orthorhombic Ti4TaV3Mn2 [Amm2], under uniaxial strain of +3% in the [100] direction | GGA-PBEsol | lowest zone-center optical phonon frequency (negative if imaginary): 60.84 cm^-1